DFT results

1. Ca5CuAu2 [Pbam]: r2SCAN real relative permittivity (n² − k²) at 633 nm -12, imaginary permittivity ε″ at 633 nm 10
2. Hf$_{3}$CBi [Cmcm]: r2SCAN real relative permittivity (n² − k²) at 633 nm 2.2, imaginary permittivity ε″ at 633 nm 17
3. ordered Ba$_{0.5}$Ca$_{0.5}$ZnSi [P-3m1]: r2SCAN real relative permittivity (n² − k²) at 633 nm 6.2, imaginary permittivity ε″ at 633 nm 16
4. Ba3Au3P2 [Cmcm]: r²SCAN+rVV10 real relative permittivity (n² − k²) at 633 nm 12, imaginary permittivity ε″ at 633 nm 13
5. Sc$_{3}$PdSe [Cmcm]: r2SCAN real relative permittivity (n² − k²) at 633 nm -1.2, imaginary permittivity ε″ at 633 nm 8.9
6. CaPd3Sn [Cmcm]: r2SCAN real relative permittivity (n² − k²) at 633 nm -6.3, imaginary permittivity ε″ at 633 nm 14
7. Ta2MoZn [P4/mmm]: r2SCAN real relative permittivity (n² − k²) at 633 nm 3.9, imaginary permittivity ε″ at 633 nm 30
8. CuAgZn [P4/nmm]: r2SCAN real relative permittivity (n² − k²) at 633 nm -19, imaginary permittivity ε″ at 633 nm 3.1
9. BaPt$_{2}$O$_{4}$ [I4$_{1}$/a]: r2SCAN real relative permittivity (n² − k²) at 633 nm 1.3, imaginary permittivity ε″ at 633 nm 0.71
10. ordered LaPt$_{2}$Sb$_{0.5}$As$_{1.5}$ [P-4m2]: r2SCAN real relative permittivity (n² − k²) at 633 nm 3.3, imaginary permittivity ε″ at 633 nm 16
11. Ca$_{2}$LaZn$_{2}$In$_{2}$ [R-3m]: r2SCAN real relative permittivity (n² − k²) at 633 nm -5.1, imaginary permittivity ε″ at 633 nm 17
12. Ca2Zn5Ga3 [Ibam]: r2SCAN real relative permittivity (n² − k²) at 633 nm -4.8, imaginary permittivity ε″ at 633 nm 14
13. Hf$_{2}$FeRh [Fm-3m]: r2SCAN real relative permittivity (n² − k²) at 633 nm 4.4, imaginary permittivity ε″ at 633 nm 23
14. WAlGe [P3$_{2}$12]: r2SCAN real relative permittivity (n² − k²) at 633 nm 16, imaginary permittivity ε″ at 633 nm 16
15. TiTaFe$_{4}$ [F-43m]: r2SCAN real relative permittivity (n² − k²) at 633 nm -0.78, imaginary permittivity ε″ at 633 nm 34
16. Mg$_{2}$AgAu [P4/mmm]: r2SCAN real relative permittivity (n² − k²) at 633 nm -23, imaginary permittivity ε″ at 633 nm 21